[r2SCAN] LiVO3 (space group R3c): conventional cell volume (hexagonal axes, 30 atoms) = 283.2 Å³
[SevenNet-0 (machine-learned potential)] LuYSi2O7 (space group C2): cell volume (Z = 2) = 287.1 Å³, volume per atom = 13.05 Å³
[PBEsol] BeNi4Y (space group P6/mmm): unit cell volume (Z = 2) = 149.6 Å³
[LDA] half-Heusler BiPtLa: cell volume (12 atoms) = 316.1 Å³
[PET-OMat-S (machine-learned potential)] AlSrGe (space group P-6m2): volume of the unit cell (Z = 1) = 77.29 Å³
[r²SCAN+rVV10] Pt3P4 (space group Pca21): unit cell volume (28 atoms) = 445.2 Å³
[r2SCAN] orthorhombic NbKO3: unit cell volume (Z = 2) = 130.2 Å³
[r2SCAN] WV (space group Pm-3m): cell volume (2 atoms) = 28.82 Å³